Calculated properties

r2SCAN+rVV10 predicts that Sr2CaTe3 [P-3m1] (T/K = 300) has a phononic part of the thermal conductivity of 6.5 W/m·K, a lattice contribution to thermal conductivity in the isotopically pure limit of 6.7 W/m·K, a κ_lat (grain size 100 nm) of 4.5 W/m·K, a lattice component of thermal diffusivity of 5.6 mm²/s, a CV of 1.15 MJ/(m³ K) and a mode-heat-capacity-weighted average anharmonic linewidth as a percentage of frequency of 1.1.